Calculated properties

Ga₂SeTe₂ (space group Cc), CB electrons by HSE06 + spin-orbit coupling → largest ratio of power factor to scattering time at 300 K 23 ×10¹⁰ W/(m K² s), largest ratio of power factor to scattering time at 600 K 56 ×10¹⁰ W/(m K² s), largest ratio of power factor to scattering time at 900 K 84 ×10¹⁰ W/(m K² s)
S₂ScTl (space group P6₃/mmc), CB electrons by HSE06 + spin-orbit coupling → largest ratio of power factor to scattering time at 300 K 22 ×10¹⁰ W/(m K² s), largest ratio of power factor to scattering time at 600 K 40 ×10¹⁰ W/(m K² s), largest ratio of power factor to scattering time at 900 K 58 ×10¹⁰ W/(m K² s)
pseudocubic P₄Si₃ (space group P4̄3m), valence-band holes by HSE06 + spin-orbit coupling → largest ratio of power factor to scattering time at 300 K 47 ×10¹⁰ W/(m K² s), largest ratio of power factor to scattering time at 600 K 120 ×10¹⁰ W/(m K² s), largest ratio of power factor to scattering time at 900 K 190 ×10¹⁰ W/(m K² s)
LiP₅ (space group Pna2₁), CB electrons by HSE06 + spin-orbit coupling → largest ratio of power factor to scattering time at 300 K 13 ×10¹⁰ W/(m K² s), largest ratio of power factor to scattering time at 600 K 30 ×10¹⁰ W/(m K² s), largest ratio of power factor to scattering time at 900 K 48 ×10¹⁰ W/(m K² s)
CrO₅Sr₂ (space group C2/m), valence-band holes by r²SCAN + spin-orbit coupling (remark: The undoped crystal's own electrons and holes change the coefficient by 10 μV/K or more up to 10¹⁹ per cm³ at 900 K, and the second set's often at heavier doping and lower temperature too. Those values hang on the gap, and on giving electrons and holes the same relaxation time. r2SCAN usually makes a gap too narrow. HSE06 gives these bands a gap of 2.13 eV) → largest ratio of power factor to scattering time at 300 K 13 ×10¹⁰ W/(m K² s), largest ratio of power factor to scattering time at 600 K 20 ×10¹⁰ W/(m K² s), largest ratio of power factor to scattering time at 900 K 23 ×10¹⁰ W/(m K² s)
Ca2MgSb2 (space group Cmc21), holes by HSE06 + spin-orbit coupling → largest ratio of power factor to scattering time at 300 K 2.6 ×10¹⁰ W/(m K² s), largest ratio of power factor to scattering time at 600 K 9.0 ×10¹⁰ W/(m K² s), largest ratio of power factor to scattering time at 900 K 17 ×10¹⁰ W/(m K² s)
BaMgS2 (space group Pmmn), electrons by HSE06 + spin-orbit coupling → largest ratio of power factor to scattering time at 300 K 3.2 ×10¹⁰ W/(m K² s), largest ratio of power factor to scattering time at 600 K 9.1 ×10¹⁰ W/(m K² s), largest ratio of power factor to scattering time at 900 K 22 ×10¹⁰ W/(m K² s)
F₂INaO₂ (space group Cmcm), CB electrons by r²SCAN + spin-orbit coupling → largest ratio of power factor to scattering time at 300 K 17 ×10¹⁰ W/(m K² s), largest ratio of power factor to scattering time at 600 K 28 ×10¹⁰ W/(m K² s), largest ratio of power factor to scattering time at 900 K 34 ×10¹⁰ W/(m K² s)
ordered Mg₀.₂₅Zn₀.₇₅Se (space group I4̄2m), valence-band holes by HSE06 + spin-orbit coupling → largest ratio of power factor to scattering time at 300 K 7.4 ×10¹⁰ W/(m K² s), largest ratio of power factor to scattering time at 600 K 25 ×10¹⁰ W/(m K² s), largest ratio of power factor to scattering time at 900 K 50 ×10¹⁰ W/(m K² s)
PdSO3 (space group P21/m), electrons by r²SCAN + spin-orbit coupling (remark: The undoped crystal's own electrons and holes change the coefficient by 10 μV/K or more up to 10¹⁸ per cm³ at 900 K, and the second set's often at heavier doping and lower temperature too. Those values hang on the gap, and on giving electrons and holes the same relaxation time. r2SCAN usually makes a gap too narrow. HSE06 gives these bands a gap of 2.38 eV) → largest ratio of power factor to scattering time at 300 K 13 ×10¹⁰ W/(m K² s), largest ratio of power factor to scattering time at 600 K 26 ×10¹⁰ W/(m K² s), largest ratio of power factor to scattering time at 900 K 44 ×10¹⁰ W/(m K² s)
CdIn₄P₄Se (space group R3m), CB electrons by r²SCAN + spin-orbit coupling → largest ratio of power factor to scattering time at 300 K 1.1 ×10¹⁰ W/(m K² s), largest ratio of power factor to scattering time at 600 K 3.0 ×10¹⁰ W/(m K² s), largest ratio of power factor to scattering time at 900 K 5.3 ×10¹⁰ W/(m K² s)
cryolite-type F₆GaNa₃, valence-band holes by r²SCAN + spin-orbit coupling (remark: The holes are so heavy that they may hop rather than move in bands, which the calculation assumes) → largest ratio of power factor to scattering time at 300 K 3.9 ×10¹⁰ W/(m K² s), largest ratio of power factor to scattering time at 600 K 3.6 ×10¹⁰ W/(m K² s), largest ratio of power factor to scattering time at 900 K 3.7 ×10¹⁰ W/(m K² s)